## Ru4HfY3 in No. 123
r2SCAN results
abs. cross section per particle volume (small sphere in water, 400–700 nm): 17 μm²/μm³
abs. cross section per particle volume (small sphere in water, 700–1350 nm): 8.1 μm²/μm³

## AgSrSb in No. 189
r2SCAN+rVV10 results
abs. cross section per particle volume (small sphere in water, 400–700 nm): 8.9 μm²/μm³
abs. cross section per particle volume (small sphere in water, 700–1350 nm): 1.4 μm²/μm³

## Ta4Nb4Pd in I4/mmm
r2SCAN results
abs. cross section per particle volume (small sphere in water, 400–700 nm): 13 μm²/μm³
abs. cross section per particle volume (small sphere in water, 700–1350 nm): 3.4 μm²/μm³

## Cr5W4V in No. 123
r2SCAN results
abs. cross section per particle volume (small sphere in water, 400–700 nm): 8.4 μm²/μm³
abs. cross section per particle volume (small sphere in water, 700–1350 nm): 3.2 μm²/μm³

## Ni7CaO12 in No. 204
r2SCAN+U results
abs. cross section per particle volume (small sphere in water, 400–700 nm): 20 μm²/μm³
abs. cross section per particle volume (small sphere in water, 700–1350 nm): 11 μm²/μm³

## NiMnLaC2 in No. 119
r2SCAN results
abs. cross section per particle volume (small sphere in water, 400–700 nm): 19 μm²/μm³
abs. cross section per particle volume (small sphere in water, 700–1350 nm): 6.0 μm²/μm³

## ZnAg3Na2 in No. 166
r2SCAN results
abs. cross section per particle volume (small sphere in water, 400–700 nm): 27 μm²/μm³
abs. cross section per particle volume (small sphere in water, 700–1350 nm): 2.3 μm²/μm³

## InIr5Ca2Si2 in No. 127
r2SCAN results
abs. cross section per particle volume (small sphere in water, 400–700 nm): 20 μm²/μm³
abs. cross section per particle volume (small sphere in water, 700–1350 nm): 4.6 μm²/μm³

## AgNi3Y4 in No. 25
r2SCAN results
abs. cross section per particle volume (small sphere in water, 400–700 nm): 20 μm²/μm³
abs. cross section per particle volume (small sphere in water, 700–1350 nm): 5.8 μm²/μm³

## Mg4InGa in C2/m
r2SCAN results
abs. cross section per particle volume (small sphere in water, 400–700 nm): 5.3 μm²/μm³
abs. cross section per particle volume (small sphere in water, 700–1350 nm): 2.3 μm²/μm³

## BiGa2Mg4 in No. 119
r2SCAN results
abs. cross section per particle volume (small sphere in water, 400–700 nm): 12 μm²/μm³
abs. cross section per particle volume (small sphere in water, 700–1350 nm): 4.2 μm²/μm³

## LaPd2BiSb in P4/nmm
r2SCAN results
abs. cross section per particle volume (small sphere in water, 400–700 nm): 19 μm²/μm³
abs. cross section per particle volume (small sphere in water, 700–1350 nm): 7.4 μm²/μm³

## SnY2 in No. 62
r2SCAN results
abs. cross section per particle volume (small sphere in water, 400–700 nm): 17 μm²/μm³
abs. cross section per particle volume (small sphere in water, 700–1350 nm): 5.6 μm²/μm³

## Hf6CuTe2 in P-62m
r2SCAN results
abs. cross section per particle volume (small sphere in water, 400–700 nm): 14 μm²/μm³
abs. cross section per particle volume (small sphere in water, 700–1350 nm): 4.6 μm²/μm³

## Nb2TaCa3N6 in No. 12
r2SCAN results
abs. cross section per particle volume (small sphere in water, 400–700 nm): 15 μm²/μm³
abs. cross section per particle volume (small sphere in water, 700–1350 nm): 19 μm²/μm³

## Ag2CuPd in No. 123
r2SCAN results
abs. cross section per particle volume (small sphere in water, 400–700 nm): 24 μm²/μm³
abs. cross section per particle volume (small sphere in water, 700–1350 nm): 5.3 μm²/μm³

## CrInSe2 in No. 160
r2SCAN results
abs. cross section per particle volume (small sphere in water, 400–700 nm): 10 μm²/μm³
abs. cross section per particle volume (small sphere in water, 700–1350 nm): 3.3 μm²/μm³

## ZnBe2Zr2 in No. 65
r2SCAN results
abs. cross section per particle volume (small sphere in water, 400–700 nm): 16 μm²/μm³
abs. cross section per particle volume (small sphere in water, 700–1350 nm): 4.5 μm²/μm³

## ZrHf2N in No. 65
r2SCAN results
abs. cross section per particle volume (small sphere in water, 400–700 nm): 15 μm²/μm³
abs. cross section per particle volume (small sphere in water, 700–1350 nm): 4.7 μm²/μm³

## CoAgTe2 in No. 166
r2SCAN+rVV10 results
abs. cross section per particle volume (small sphere in water, 400–700 nm): 13 μm²/μm³
abs. cross section per particle volume (small sphere in water, 700–1350 nm): 4.1 μm²/μm³

## Sn3Ba7N2 in No. 65
r2SCAN results
abs. cross section per particle volume (small sphere in water, 400–700 nm): 16 μm²/μm³
abs. cross section per particle volume (small sphere in water, 700–1350 nm): 4.3 μm²/μm³

## SnAu2Ca2 in No. 71
r2SCAN results
abs. cross section per particle volume (small sphere in water, 400–700 nm): 27 μm²/μm³
abs. cross section per particle volume (small sphere in water, 700–1350 nm): 3.6 μm²/μm³

## Ta4CuB in P4/mcc
r2SCAN results
abs. cross section per particle volume (small sphere in water, 400–700 nm): 14 μm²/μm³
abs. cross section per particle volume (small sphere in water, 700–1350 nm): 4.2 μm²/μm³

## SnGaAg2Sr in No. 107
r2SCAN results
abs. cross section per particle volume (small sphere in water, 400–700 nm): 22 μm²/μm³
abs. cross section per particle volume (small sphere in water, 700–1350 nm): 7.5 μm²/μm³

## SrSb3 in No. 12
r2SCAN+rVV10 results
abs. cross section per particle volume (small sphere in water, 400–700 nm): 9.4 μm²/μm³
abs. cross section per particle volume (small sphere in water, 700–1350 nm): 2.8 μm²/μm³

## L12-ordered Ni3Co
r2SCAN results
abs. cross section per particle volume (small sphere in water, 400–700 nm): 13 μm²/μm³
abs. cross section per particle volume (small sphere in water, 700–1350 nm): 3.2 μm²/μm³

## ordered Ba0.5Ca0.5MgIn2 in No. 166
r2SCAN results
abs. cross section per particle volume (small sphere in water, 400–700 nm): 16 μm²/μm³
abs. cross section per particle volume (small sphere in water, 700–1350 nm): 3.7 μm²/μm³

## InAu6Ag in No. 38
r2SCAN results
abs. cross section per particle volume (small sphere in water, 400–700 nm): 27 μm²/μm³
abs. cross section per particle volume (small sphere in water, 700–1350 nm): 1.6 μm²/μm³

## YLa5N5 in No. 12
r2SCAN results
abs. cross section per particle volume (small sphere in water, 400–700 nm): 12 μm²/μm³
abs. cross section per particle volume (small sphere in water, 700–1350 nm): 21 μm²/μm³

## Sc2La2Ge2O in No. 139
r2SCAN results
abs. cross section per particle volume (small sphere in water, 400–700 nm): 15 μm²/μm³
abs. cross section per particle volume (small sphere in water, 700–1350 nm): 5.5 μm²/μm³

## Ta4W3Cr in P4/mmm
r2SCAN results
abs. cross section per particle volume (small sphere in water, 400–700 nm): 13 μm²/μm³
abs. cross section per particle volume (small sphere in water, 700–1350 nm): 5.2 μm²/μm³

## Mn6Mg4KO15 in No. 229
r2SCAN+U results
abs. cross section per particle volume (small sphere in water, 400–700 nm): 5.3 μm²/μm³
abs. cross section per particle volume (small sphere in water, 700–1350 nm): 20 μm²/μm³